Within derived from AMSET without the carriers' screening of phonons (r2SCAN's bands fitted to HSE06's, with spin-orbit coupling), and from the phonons' Boltzmann equation (r2SCAN), B1 InN is found to have a peak p-type ZT at 600 K with the lattice thermal conductivity scaled from 300 K of 0.62.